MACE-MPA-0 (machine-learned potential) run on Mo-Al compound MoAl5 in P6322, no. 182 finished: unit cell volume (Z = 2) = 182.0 Å³, volume per atom = 15.17 Å³
r2SCAN+rVV10 run on Mg8O7(OH)2 in P-1, no. 2 finished: unit-cell volume (Z = 1) = 168.7 Å³
PET-OMAD-S (machine-learned potential) run on Y6Al2N (yttrium aluminum nitride) in Fm-3m, no. 225 finished: unit cell volume (36 atoms) = 859.3 Å³
PET-OMat-S (machine-learned potential) run on Zr-Ta compound Zr4Ta in P-1, no. 2 finished: cell volume (Z = 1) = 110.3 Å³
MACE-MPA-0+D3(BJ) (machine-learned potential) run on MgSn2ZnO4 (magnesium tin zinc oxide) in P4/nmm, no. 129 finished: unit cell volume = 234.7 Å³, number of formula units Z = 2, volume per atom = 14.67 Å³
r2SCAN+rVV10 run on C20H14O4 in P-1, no. 2 finished: unit cell volume = 694.6 Å³, number of atoms in the cell = 76
DFT-PBEsol run on Ba2CaWO6 in I4/m finished: volume of the unit cell = 293.1 Å³, number of atoms in the cell = 20
DFT-PBEsol run on K2TlInCl8 (potassium thallium indium chloride) in I-4, no. 82 finished: conventional cell volume = 718.0 Å³, number of atoms in the cell = 24
MACE-MPA-0 (machine-learned potential) run on MgZn3Se2Te2 in Pm, no. 6 finished: conventional cell volume = 221.0 Å³, number of formula units Z = 1
DFT-r2SCAN run on ordered Cd0.5Zn1.5SnO4 in R-3m, no. 166 finished: unit cell volume (hexagonal axes, 42 atoms) = 508.5 Å³
PET-OMat-S (machine-learned potential) run on Sr2AuSb in Fm-3m finished: cell volume V (Z = 4) = 498.3 Å³
DFT-PBEsol run on InAlWSe6 (indium aluminum tungsten selenide) in P-31c, no. 163 finished: volume of the unit cell = 411.0 Å³, number of formula units Z = 2
r2SCAN+rVV10 run on InAsSe in C2/m, no. 12 finished: unit-cell volume = 323.0 Å³, number of atoms in the cell = 12
PBE0 run on InGa4P3As2 in R3m, no. 160 finished: volume of the unit cell (hexagonal axes) = 671.2 Å³, number of formula units Z = 3
DFT-r2SCAN run on La-Ag-Zn-In compound La2AgZn4In3 in P-4m2, no. 115 finished: unit-cell volume (Z = 1) = 223.8 Å³, volume per atom = 22.38 Å³
r2SCAN+D4 run on Bi2Se3 (bismuth triselenide) in P-3m1, no. 164 finished: conventional cell volume (Z = 1) = 148.7 Å³
r2SCAN+rVV10 run on BaZnOSe in P3m1, no. 156 finished: conventional cell volume (Z = 1) = 90.48 Å³
r2SCAN+rVV10 run on Pd2Te3 (palladium telluride) in R-3m, no. 166 finished: volume of the conventional unit cell (hexagonal axes) = 707.7 Å³, number of atoms in the cell = 30, volume per atom = 23.59 Å³
SevenNet-0 (machine-learned potential) run on Fe-In compound FeIn3 in P42/mnm, no. 136 (remark: doubtful: it relaxed to a cell whose proportions differ from the given one's by over 8%) finished: unit-cell volume (16 atoms) = 343.3 Å³
optB88-vdW run on Th3P4-type Nd3Te4 finished: volume of the conventional unit cell (28 atoms) = 870.5 Å³
DFT-r2SCAN run on ErZrSbO5 in P2/c finished: conventional cell volume (32 atoms) = 461.8 Å³
DFT-PBEsol run on ordered Cd0.4Hg0.6S0.4Te0.6 in Cm, no. 8 finished: unit cell volume (20 atoms) = 607.8 Å³
DFT-PBEsol run on Sc2NiB4 (scandium nickel boride) in Ibam, no. 72 finished: volume of the unit cell = 345.0 Å³, number of atoms in the cell = 28
SevenNet-0+D3(BJ) (machine-learned potential) run on HfZrTi2O8 (hafnium zirconium titanium oxide) in C222, no. 21 finished: unit cell volume = 311.6 Å³, number of formula units Z = 2
SevenNet-0 (machine-learned potential) run on BaSr2CaO4 (barium strontium calcium oxide) in P4/mmm, no. 123 finished: volume of the unit cell = 145.3 Å³, number of formula units Z = 1
DFT-PBEsol run on Fe-Mn-Pt compound Fe2Mn3Pt in P-3m1, no. 164 finished: unit-cell volume = 72.50 Å³, number of formula units Z = 1, volume per atom = 12.08 Å³
DFT-PBEsol run on cubic perovskite strontium zirconium oxide finished: unit cell volume = 70.15 Å³, number of atoms in the cell = 5
PET-OMAD-S (machine-learned potential) run on Ga8N3Sb5 in P3m1, no. 156 finished: volume of the unit cell = 343.5 Å³, number of atoms in the cell = 16
DFT-r2SCAN run on Mg3HfB4 (magnesium hafnium boride) in P-6m2, no. 187 finished: unit cell volume (Z = 1) = 102.8 Å³
PET-MAD-S 1.6 (machine-learned potential) run on Ge2C in I-4m2, no. 119 finished: cell volume V = 179.7 Å³, number of atoms in the cell = 12
DFT-r2SCAN run on Y2Cu2I (yttrium copper iodide) in P-6m2, no. 187 finished: unit-cell volume = 121.9 Å³, number of atoms in the cell = 5
DFT-r2SCAN run on FeCo47Si23B in Pm finished: volume of the unit cell = 750.2 Å³, number of formula units Z = 1